formula & symmetry & system & functional & remark & result \\
\hline
HfTa2Si2C5 & R3m & - & optPBE-vdW & doubtful: the average over energy may be far from the value at the Fermi level itself, and can even change the other way & average DOS within approximately ±0.2 eV of the Fermi level 0.328 states/eV per atom \\
Cl$_6$CrPbRb & P312 & - & r2SCAN+U+rVV10 & - & mean local plus induced spin moment per Cr atom 3 Bohr magnetons \\
TaV$_2$ & P$\bar{3}$m1 & same cell size and shape as V$_2$W & SCAN & - & average DOS within approximately ±0.2 eV of the Fermi level 1.457 states/eV per atom; mean magnitude of the group velocity on the Fermi surface 3.097 10⁵ m/s \\
Al$_2$Co$_3$Ti & Cmmm & - & DFT (r2SCAN) & - & elastic tensor component C$_{44}$ 129 GPa; elastic tensor component C$_{55}$ 130 GPa; elastic tensor component C$_{66}$ 85.7 GPa \\